DFT results

When the (100) surface of Ca2MnTa2O8 [C2/c] (ending in half a plane of Mn over O, from the bulk band edges) is calculated with r2SCAN+U, the E_vac − E_CBM is 1.79 eV.